r2SCAN meta-GGA predicts that potassium tetrahydridozincate [Pnma] has a 3p orbital population per K atom (occupied states) of 6.0, a barycentre of the filled part of the K 3p band referenced to the valence band edge Ev of -12.66 eV, a 3d orbital population per Zn atom (occupied states) of 10, a barycentre of the filled part of the Zn 3d band referenced to the valence band edge Ev of -4.96 eV, a 1s orbital population per H atom (occupied states) of 1.6 and a barycentre of the filled part of the H 1s band referenced to the valence band edge Ev of -1.32 eV. r2SCAN meta-GGA predicts that NpP₅Y₄ [Immm] has an atomic volume of 23.1 Å^3/atom.